Ga₂AgPd (C2/m)
functional: r2SCAN
cell volume per atom: 16.5 Å³ per atom

In₂Te₂S (Imm2)
functional: r2SCAN with spin–orbit coupling
thermoelectric power of the undoped crystal at 900 K with density-of-states scattering: -711 μV K⁻¹

Sr₂NI (101̄4) with an AgAlO₂ (101̄0) overlayer
functional: r2SCAN+rVV10
W_sep: 0.786 J m-2
shortest nearest-neighbour distance across the interface: 2.20 Å
interface dipole potential step ΔV: 0.366 eV

Rh₆Ti₂B (Fm3̄m), (100) surface plane, outermost layer Rh₄B, subsurface Ti₂Rh₂
functional: r2SCAN
work function φ: 5.03 eV